Computed values

BaCaGa₃ [Cmcm] / DFT-r2SCAN (remark: metallic, and in good metals electrons carry most of the heat) / bulk over shear modulus: 1.57 / longitudinal sound speed: 4.06 km/s / transverse sound speed: 2.38 km/s / mean sound speed: 2.64 km/s / Debye temperature: 259 K / minimum lattice thermal conductivity: 0.53 W/(m K)
CuGaSe₂ (copper gallium diselenide) [P3m1] / DFT-r2SCAN (remark: metallic, and in good metals electrons carry most of the heat) / bulk over shear modulus: 2.56 / longitudinal sound speed: 4.22 km/s / transverse sound speed: 2.14 km/s / mean sound speed: 2.40 km/s / Debye temperature: 254 K / minimum lattice thermal conductivity: 0.60 W/(m K) [lab value: CuGaSe2 (chalcopyrite, I-42d): Debye temperature 275 K]
La₃Pd₄Si₂ [C2/m] / DFT-r2SCAN (remark: metallic, and in good metals electrons carry most of the heat) / bulk over shear modulus: 4.19 / longitudinal sound speed: 4.06 km/s / transverse sound speed: 1.73 km/s / mean sound speed: 1.95 km/s / Debye temperature: 206 K / minimum lattice thermal conductivity: 0.52 W/(m K)
Hf₃Ti₂Sn₃ [P6₃/mcm] / DFT-r2SCAN (remark: metallic, and in good metals electrons carry most of the heat) / bulk over shear modulus: 2.11 / longitudinal sound speed: 4.49 km/s / transverse sound speed: 2.42 km/s / mean sound speed: 2.70 km/s / Debye temperature: 294 K / minimum lattice thermal conductivity: 0.70 W/(m K)
Ca₂Ir₃PtGa₄ [P4̄m2] / DFT-r2SCAN (remark: metallic, and in good metals electrons carry most of the heat) / bulk over shear modulus: 3.71 / longitudinal sound speed: 4.16 km/s / transverse sound speed: 1.85 km/s / mean sound speed: 2.09 km/s / Debye temperature: 237 K / minimum lattice thermal conductivity: 0.63 W/(m K)
C₂H₁₈F₆N₈O₂Si [P1̄] / r2SCAN+rVV10 / bulk over shear modulus: 3.67 / longitudinal sound speed: 4.14 km/s / transverse sound speed: 1.85 km/s / mean sound speed: 2.09 km/s / Debye temperature: 308 K / minimum lattice thermal conductivity: 1.1 W/(m K)
Mo₁₂Ga₂AlSi [Pmmm] / DFT-r2SCAN (remark: metallic, and in good metals electrons carry most of the heat) / bulk over shear modulus: 1.85 / longitudinal sound speed: 6.74 km/s / transverse sound speed: 3.78 km/s / mean sound speed: 4.21 km/s / Debye temperature: 508 K / minimum lattice thermal conductivity: 1.3 W/(m K)
NaAsS₂ [P2₁/c] / DFT-r2SCAN / bulk over shear modulus: 2.00 / longitudinal sound speed: 3.36 km/s / transverse sound speed: 1.84 km/s / mean sound speed: 2.05 km/s / Debye temperature: 213 K / minimum lattice thermal conductivity: 0.48 W/(m K)